Simulation summary

- 3C-silicon carbide, palladium-on-silicon substitution: r2SCAN, against HSE06's band edges donor ionization energy ΔE_D from the conduction band edge 0.99 eV, E_A − E_V 1.76 eV, distance of the deepest charge transition level from the closer band edge 0.99 eV, defect emission peak energy 1.00 eV, classical energy barrier to non-radiative capture at the defect 1.04 eV
- SnTe5 (No. 12): r2SCAN+rVV10 enthalpy of formation -0.04 eV atom⁻¹
- Cs2SiP2 (No. 72), negative charge carriers (e⁻): r2SCAN + SOC Seebeck coefficient (1e+18 cm⁻³ doping, 300 K) -615 uV/K, Seebeck coefficient (1e+19 cm⁻³ doping, 300 K) -417 uV/K, Seebeck coefficient (1e+20 cm⁻³ doping, 300 K) -226 uV/K, Seebeck coefficient (1e+21 cm⁻³ doping, 300 K) -77 uV/K
- Mg2SeS (No. 115): the RPA on the rivals' mixture (on r2SCAN's orbitals) RPA energy relative to competing phases 33 meV/atom
- Pd2BiTe (No. 57): DFT-r2SCAN density of states at the Fermi level with spin-orbit coupling 0.42 per eV per atom
- α-strontium cyanamide (100) surface, N termination above Sr: DFT-r2SCAN offset of occupied surface levels above the VB edge 0.31 eV, empty surface state depth below E_C 0.17 eV, isotropic surface stress f (tensile positive) -0.3 N/m
- ZrGe2N4 (No. 11): DFT-r2SCAN theoretical E_gap 1.47 eV
- Si–Al–B–O–N glass (22 at.% Si, 13.1 at.% Al, 3.5 at.% B, 46 at.% O and 15.3 at.% N): DFT-r2SCAN (remark: a learned potential made the glass) static dielectric constant 6.251
- AgMnO2 (No. 12), temperature: 300 K: r2SCAN+U v_median of heat carriers along the axis of smallest κ 2.0 km/s, τ_median of heat carriers along the axis of smallest κ 10 ps
- Ag5Au (No. 38): DFT-r2SCAN L* (CIELAB colour) 96, CIE a* -5, CIELAB b* 12, chroma in the CIE L*a*b* colour space 13
- Mg2MnN3 (No. 36): DFT-r2SCAN shear elastic modulus 41.5 GPa, E 111 GPa, Poisson coefficient 0.34, ρ 3.45 g/cm³, bulk modulus of elasticity 82.3 GPa, universal anisotropy index A^U 9.3
- RbFeCl3·2H2O (No. 54): r2SCAN+U E(VB) − E(VB−1) in the spin channel of the valence-band maximum 0.00 eV
- TaNbNiP (P21/m): DFT-r2SCAN real dielectric function ε_1(633 nm) 5.4, imaginary part of the relative permittivity at 633 nm 23
- sapphire (aluminium oxide), oxygen vacancy defect neighboring a hydrogen interstitial defect: DFT-HSE06 binding energy for Fermi energy at the valence band edge (positive if bound) -0.06 eV, binding energy for Fermi energy at the conduction band edge (positive if bound) 0.63 eV, binding energy for neutral defects (positive if bound) 2.49 eV
- CuGaCrO4 (No. 20): r2SCAN+U average Bader volume of Cu 8.5 Å^3, average Bader volume of Ga 8.8 Å^3, average Bader volume of Cr 7.5 Å^3, average Bader volume of O 11.7 Å^3
- ZrRuAu2 (No. 123): AM05 near-Fermi-level density of states (DOS, window half-width ≈ 0.2 eV) 0.176 states/eV per atom, average electron speed at the Fermi level 3.917 10⁵ m/s
- BeZnSe2 (No. 115), under uniaxial strain of -1% in the [001] direction: DFT-HSE06 theoretical E_gap 3.55 eV
- ScAlN2 (No. 26), antisite nitrogen on the aluminum sublattice: r2SCAN with HSE06 band edges (0/+2) transition level above the valence band 1.41 eV, (0/+2) transition level below the conduction band 2.81 eV, (-4/-3) transition level above the valence band 3.09 eV
- Rb4CrS4 (No. 137): r2SCAN+rVV10 formation energy relative to the convex hull 16 meV/atom, cohesion energy 3.40 eV atom⁻¹, ρ 3.05 g/cm³
- GdMoO4 (No. 141): r2SCAN+U average Bader volume of Gd 14.1 Å^3, average Bader volume of Mo 12.6 Å^3, average Bader volume of O 15.5 Å^3
- ScAg4Sn (P6/mmm): DFT-r2SCAN density of states at the Fermi level with spin-orbit coupling 0.33 per eV per atom
- manganese monogermanide (No. 191), NSP calculation: DFT-PBEsol near-Fermi-level density of states (DOS, window half-width ≈ 0.4 eV) 1.480 states/eV per atom, E − E_FM (FM-initialized reference) 177.1 meV per Mn atom
- PtPTe (No. 60): DFT-HSE06 theoretical minimum direct band gap 1.78 eV, bandgap calculated with spin–orbit coupling (SOC) 1.73 eV, theoretical smallest direct gap including spin–orbit coupling (SOC) 1.73 eV
- Hf3S4Se2 (No. 157), 2D form, 1L: HSE06+D3 cleavage energy E_cl 0.24 J/m²